DFT results

According to HSE06 hybrid DFT, tetragonal Al4MoNb3 [I4mm] has a unit-cell volume (Z = 2) of 267.6 Å³.

According to DFT (PBE), cubic GaIrZn2 [F-43m] has a unit-cell volume of 231.7 Å³, a number of atoms in the cell of 16 and a volume per atom of 14.48 Å³.